Calculated properties

r2SCAN meta-GGA run on rhombohedral Ag6SnF12 (R-3) finished: vibrational free energy (50 K) = 34 meV/atom, vibrational free energy (100 K) = 29 meV/atom, vibrational free energy (200 K) = 7 meV/atom, vibrational free energy (298 K) = -24 meV/atom, vibrational free energy (600 K) = -163 meV/atom, vibrational free energy (1000 K) = -407 meV/atom
r²SCAN+rVV10 run on rhombohedral RbUBr6 (R-3) finished: vibrational free energy (50 K) = 15 meV/atom, vibrational free energy (100 K) = 5 meV/atom, vibrational free energy (200 K) = -31 meV/atom, vibrational free energy (298 K) = -78 meV/atom, vibrational free energy (600 K) = -267 meV/atom, vibrational free energy (1000 K) = -577 meV/atom